When tetragonal In₃BaLi [I-4m2] is calculated with r2SCAN, the total magnetic moment per formula unit is 0.00 μB.
When monoclinic Mn₂CrI₆ [C2/m] is calculated with vdW-DF (remark: other calculations of this phase find no net moment), the magnetic moment per formula unit is 14.00 μB.
When cubic UAgCs₂Cl₆ [Fm-3m] is calculated with r²SCAN+rVV10 (remark: the magnetic order is undecided), the total magnetic moment is 3.0 μB/formula unit.
We ran HSE06 on rhombohedral CuSiAsS [R3m] and found that its magnetic moment per formula unit is 0.00 μB.
We ran r2SCAN on Li5BO4 [Pmmn] and found that its net moment is 0.00 μB/formula unit.
We ran r2SCAN on Li2Ag3OsO6 [C2/m] and found that its total magnetic moment is 0.00 μB/formula unit.
We ran rev-vdW-DF2 on 2H-molybdenum(IV) selenide and found that its magnetic moment is 0.00 μB per formula unit.
We ran HSEsol on orthorhombic RbPS₃ [C222₁] and found that its total spin moment per formula unit is 0.00 μB.
We ran r²SCAN+rVV10 on tetragonal Th₂Nd₂Si₃S [P4/mmm] (remark: 4f moments left out) and found that its total magnetic moment per formula unit is 0.00 Bohr magnetons.
We ran r2SCAN on tetragonal Rh₄Ru₆Li₅Si₅ [I4/mmm] and found that its total magnetic moment per formula unit is 0.00 μB.
When rhombohedral Ga₄OSe₄ [R-3m] is calculated with r2SCAN, the total spin moment per formula unit is 0.00 μB.
When LaCuTe2 [P2/m] is calculated with r²SCAN+rVV10, the magnetic moment is 0.00 μB per formula unit.
When monoclinic Pt₈PdRu₂ [C2/m] is calculated with r2SCAN, the total magnetic moment is 0.00 μB/formula unit.
When trigonal PaLiNaBr₆ [P-31c] is calculated with r²SCAN+rVV10, the magnetic moment is 1.00 μB per formula unit.
When rutile cupric fluoride [P4₂/mnm] is calculated with PBE, the total magnetic moment is 0.00 μB/formula unit.
We ran HSE06+D3 on monoclinic In₇HoSb₂₄S₄₈ [Cm] (remark: 4f moments left out) and found that its total spin moment per formula unit is 0.00 μB.
When L12 FeNi₃ is calculated with vdW-DF-C09, the net magnetic moment is 4.70 μB/formula unit.
When rhombohedral PaAc₃Rb₃Se₈ [R-3m] is calculated with r²SCAN+rVV10, the net magnetic moment is 1.00 μB/formula unit.
We ran r²SCAN+rVV10 on BaFe2S3 [Cmcm] and found that its magnetic moment is 0.00 μB/formula unit.
When Ti15Ga5Sn4 [Cmcm] is calculated with r2SCAN (remark: the magnetic order is undecided), the total spin moment is 0.00 μB/formula unit.
When orthorhombic PdPtCo₂ [Cmmm] is calculated with r2SCAN, the magnetic moment is 4.84 μB/formula unit.
When orthorhombic VBa₂O₄ [Fmmm] is calculated with vdW-DF (remark: doubtful: the result may owe much to the strain of another method's geometry; another spin order may be lower), the magnetic moment is 0.97 μB per formula unit.
We ran r2SCAN on hexagonal NiZr₂P₂ [P6₃/mmc] and found that its total spin moment is 0.00 μB/formula unit.
When monoclinic MoCd₇Ag₁₆Si₈Te₈Se₂₄ [Cm] is calculated with r²SCAN+rVV10, the magnetic moment is 0.00 μB per formula unit.